Simulation summary

Q: What does PBEsol+D3(BJ) give for BeZn5S4Te2 in Cm?
A: The calculated electronic band gap is 0.9 eV.

Q: What does HSE06 give for TiSn3O8 in C222?
A: The calculated electronic band gap is 4.5 eV.

Task: estimate the HSE06 result for Rb3LiNp2Se6 in C2/m.
Answer: calculated electronic band gap 2.3 eV

Task: estimate the r2SCAN result for TiNbZn2 in P4/mmm (uniaxial [100] strain of +2%, laterally clamped).
Answer: calculated electronic band gap 0.0 eV